With r2SCAN+rVV10 with HSE06 band edges, we obtain for Cmm2 V2MoO8(010) on P42/nmc ZrO2(100) a valence offset (film less substrate) of 0.211 eV and a conduction offset (film less substrate) of -3.53 eV.

With EAM (force field), we obtain for Co2NiCu2 in C2/m (-2% uniaxial strain along [010]) an energy relative to the unstrained cell of 2.964 meV/atom and a uniaxial stress, positive in tension of -4.354 GPa.

Calculations on InSbTe3 in Pnma with r2SCAN+rVV10 yield an energy above hull of 36 meV/atom, a cohesive energy of 2.83 eV/atom, a density of 5.90 g/cm³ and a formation energy with spin-orbit coupling of -0.231 eV/atom.

Calculations on Sn5TeS4 in Cmc21 (temperature: 300) with r2SCAN+rVV10 yield a lattice thermal conductivity in its best direction at 300 K by the Boltzmann equation in r2SCAN of 1.90 W/(m K), a mean lattice thermal conductivity with one isotope of each element at 300 K by the Boltzmann equation in r2SCAN of 1.33 W/(m K), a share of the heat-carrying phonons' scattering that is by four-phonon collisions at 300 K by the Boltzmann equation in r2SCAN of 11.2 %, a free path beyond which half of the heat is carried at 300 K by the Boltzmann equation in r2SCAN of 40.0 nm, a lattice thermal conductivity along a at 300 K by the Boltzmann equation in r2SCAN of 1.90 W/(m K) and a lattice thermal conductivity along b at 300 K by the Boltzmann equation in r2SCAN of 0.78 W/(m K).

Calculations on HgOS(011) in Ama2 with HSE06, as a correction to r2SCAN+rVV10 yield a surface ionisation energy by HSE06 of 7.30 eV and a surface electron affinity by HSE06 of 4.30 eV.

Calculations on Ni7Ge8 in P2/m with r²SCAN yield a reflectance (450 nm) of 47 %, a reflectance (550 nm) of 55 %, a reflectance (633 nm) of 58 % and a reflectance (650 nm) of 58 %.

With r²SCAN, we obtain for MnRhPtGa in I-4m2 an electrons per atom (filled shells, Ga 4s) of 1.2, a band centre from the Fermi level (filled shells, Ga 4s) of -7.68 eV, an electrons per atom (filled shells, Ga 4p) of 2.4 and a band centre from the Fermi level (filled shells, Ga 4p) of -4.42 eV.

Calculations on ZrRhGe in P-62m with r²SCAN yield an electrons per atom (filled shells, Zr 4d) of 2.9, a band centre from the Fermi level (filled shells, Zr 4d) of -2.90 eV, an electrons per atom (filled shells, Rh 4d) of 8.3, a band centre from the Fermi level (filled shells, Rh 4d) of -3.31 eV, an electrons per atom (filled shells, Ge 4s) of 1.4 and a band centre from the Fermi level (filled shells, Ge 4s) of -9.52 eV.